| Formula | Symmetry | Method | Result |
|---|---|---|---|
| Zr3O7 | #2 | r2SCAN+rVV10 | unit cell volume 972.0 Å³; number of atoms in the cell 80 |
| valentinite (antimony sesquioxide) | - | r2SCAN+rVV10 | cell volume 325.8 Å³; number of atoms in the cell 20 |
| BrF5 | Cmc21 | r2SCAN+rVV10 | cell volume V (Z = 4) 342.7 Å³ |
| Ti8Mo2NiPt | I4/mmm | DFT-HSE06 | unit cell volume (24 atoms) 373.7 Å³; volume per atom 15.57 Å³ |